crystal, theory, remark, result
Pnma Sb2Se3(100) with a Fm-3m Rb2O(111) overlayer, r2SCAN+rVV10, -, work of separation per unit area 0.320 J m-2; smallest cross-interface atomic separation 3.41 Å; interface dipole potential -2.61 eV
Pnma SrSnO3(010) with a Fm-3m VN(100) overlayer, r2SCAN+rVV10, this method failed a lab check: work of separation, work of separation per unit area 2.19 J m-2
I4mm Pb2ZrTiO6(110) [perovskite (100)] with a Fm-3m MgO(100) overlayer, r2SCAN+rVV10, -, work of separation per unit area 2.03 J m-2; smallest cross-interface atomic separation 2.10 Å; interface dipole potential -0.31 eV
"Fd-3m Si(100) with a P6_3/mmc BaAgP(0001) overlayer, fit 3", r2SCAN+rVV10, -, work of separation per unit area 1.31 J m-2; smallest cross-interface atomic separation 2.30 Å; interface dipole potential -3.11 eV
Cc BiScO3(010) with an I-42d CuPN2(110) overlayer, r2SCAN+rVV10, -, work of separation per unit area 2.14 J m-2; smallest cross-interface atomic separation 1.57 Å
"P6_3mc CdS(10-10) with an Ibam Ba2ZnAs2(010) overlayer, fit 2", r2SCAN+rVV10, -, work of separation per unit area 0.912 J m-2; smallest cross-interface atomic separation 2.71 Å; interface dipole potential -2.72 eV
R-3c TeO3(01-12) with a Fm-3m NaF(100) overlayer, r2SCAN+rVV10, -, work of separation per unit area 0.271 J m-2; smallest cross-interface atomic separation 2.46 Å; interface dipole potential -1.04 eV
Cmcm CaPtO3(110) with a Fm-3m BaF2(110) overlayer, r2SCAN+rVV10, -, work of separation per unit area 1.01 J m-2; smallest cross-interface atomic separation 2.07 Å; interface dipole potential -1.91 eV
P6_3/mmc Er(0001) with a Fm-3m TiC(100) overlayer, r2SCAN+rVV10, -, work of separation per unit area 3.01 J m-2; smallest cross-interface atomic separation 2.39 Å; Φ(film) − Φ(substrate) 1.19 eV
P2/c Lu2WO6(001) with a P2_1/m ZrSe3(001) overlayer, r2SCAN+rVV10, -, work of separation per unit area 0.489 J m-2; smallest cross-interface atomic separation 3.12 Å; interface dipole potential -0.662 eV
W(110)–NaF(110) interface, r2SCAN+rVV10, this method failed a lab check: a work of adhesion's change between two substrates, "interface separation energy 0.82 J m-2; effective work of adhesion min(W_sep, 2γ_metal) 0.82 J m-2; Young's contact angle 142 deg"
Fd-3m Co3O4(100) on Immm K2PtS2(011), r2SCAN+rVV10, -, work of separation per unit area 1.40 J m-2; smallest cross-interface atomic separation 2.29 Å; interface dipole potential 2.47 eV